DFT results

Compound & Space group & Theory & Remark & Result \\
\hline
intermetallic LaPt₄Zn & Cmmm & SCAN+rVV10 & - & cell volume (12 atoms) 211.8 Å³ \\
cubic double perovskite Sr₂MgTeO₆ & Fm3̄m & TPSS & - & volume of the conventional unit cell (Z = 4) 505.7 Å³; volume per atom 12.64 Å³ \\
cadmium beryllium selenide (CdBe₄Se₅) & I4̄m2 & r²SCAN+rVV10 & - & unit cell volume (20 atoms) 381.8 Å³ \\
TiSiC₂ & R3m & r²SCAN & - & unit cell volume (hexagonal axes) 140.7 Å³; number of atoms in the cell 12 \\
Sb2SSe2 & Cm & vdW-DF-cx & - & volume of the conventional unit cell (Z = 2) 255.8 Å³ \\
intermetallic RuHg₃Sn & R3̄m & r²SCAN+rVV10 & - & volume of the unit cell (hexagonal axes, Z = 3) 357.0 Å³ \\
baddeleyite-type HfO₂ & - & PET-MAD-S 1.6 (machine-learned potential) & - & volume of the conventional unit cell 138.9 Å³; number of atoms in the cell 12 \\
strontium calcium hafnium oxide (SrCaHf₂O₆) & Fm3̄m & SevenNet-l3i5 (machine-learned potential) & - & volume of the unit cell 560.5 Å³; number of formula units Z 4 \\
Nb₃Li₃Se₂S₄ & P6̄2m & HSEsol & - & cell volume V 197.9 Å³; number of formula units Z 1 \\
Ge₂HfO₄ & P4₂/mbc & MACE-MPA-0 (machine-learned potential) & - & volume of the unit cell 460.9 Å³; number of atoms in the cell 28; volume per atom 16.46 Å³ \\
A15 PtV₃ & - & HSE12 & - & cell volume V 107.6 Å³; number of formula units Z 2; volume per atom 13.45 Å³ \\
iridium indium boride (Ir₂In₂B) & Immm & r²SCAN & - & volume of the unit cell (Z = 2) 159.5 Å³ \\
silver zinc indium sulfide (AgZn₃InS₅) & P1 & r²SCAN+rVV10 & - & volume of the unit cell 425.4 Å³; number of formula units Z 2 \\
intermetallic Mg₂Cu₂Ga₃ & C2/m & SevenNet-l3i5 (machine-learned potential) & - & unit cell volume (Z = 2) 232.1 Å³ \\
thallium zirconium selenide (TlZr₂Se₄) & Cmcm & r²SCAN+rVV10 & - & volume of the conventional unit cell 695.0 Å³; number of atoms in the cell 28; volume per atom 24.82 Å³ \\
intermetallic CuIn₄ & Im3̄m & PET-OMat-S (machine-learned potential) & - & cell volume 252.8 Å³; number of formula units Z 2 \\
Al6P5As & C222 & PET-OMAD-S (machine-learned potential) & - & unit cell volume (Z = 2) 500.1 Å³ \\
NaCo5O3F5 & Cm & SevenNet-0 (machine-learned potential) & not the ground state & volume of the unit cell (Z = 2) 340.9 Å³; volume per atom 12.18 Å³ \\
copper indium gallium telluride (Cu₂InGaTe₄) & I4̄2m & r²SCAN+D3(BJ)-ATM & - & conventional cell volume 454.2 Å³; number of formula units Z 2 \\
HfNb3Mo2N6 & P3m1 & LDA & - & unit cell volume (Z = 1) 123.7 Å³ \\
yttrium copper germanide (Y₂Cu₂Ge₃) & Cmcm & r²SCAN & - & unit cell volume 508.5 Å³; number of atoms in the cell 28; volume per atom 18.16 Å³ \\
intermetallic AuAg₃ & P6₃/mmc & EAM (force field) & - & cell volume 135.5 Å³; number of atoms in the cell 8 \\
GaAlSe3 & C2/m & r²SCAN+D3(BJ) & - & unit cell volume (Z = 4) 489.0 Å³ \\
silver sodium vanadium selenide (AgNa₂VSe₄) & I4̄2m & PBEsol & - & unit cell volume 382.3 Å³; number of atoms in the cell 16 \\
VCo2Ga & Fm-3m & PET-OMat-S (machine-learned potential) & - & unit cell volume 191.4 Å³; number of formula units Z 4 \\
AlNaP₂S₆ & C2 & r²SCAN+rVV10 & - & cell volume V (Z = 2) 414.4 Å³ \\
ScAlN2 & R-3m & PBEsol & - & cell volume V (hexagonal axes) 116.7 Å³; number of formula units Z 3 \\
lanthanum aluminum oxide (LaAlO₃) & Imma & PBEsol & - & volume of the conventional unit cell (20 atoms) 215.9 Å³ \\
Ag3(SeO4)F & P-43m & r²SCAN & - & cell volume V 132.8 Å³; number of formula units Z 1 \\
ruthenium tantalum oxide (RuTa₃O₈) & R3̄ & r²SCAN & - & volume of the unit cell (hexagonal axes) 379.7 Å³; number of atoms in the cell 36 \\
Zn₂ScTe₃F & P6̄m2 & PET-MAD-S 1.6 (machine-learned potential) & - & cell volume (7 atoms) 149.8 Å³ \\
titanium molybdenum tantalum selenide (TiMo₂TaSe₈) & P6̄m2 & GFN1-xTB (tight binding) & doubtful: it relaxed to a cell whose proportions differ from the given one's by over 8% & cell volume (Z = 1) 235.1 Å³ \\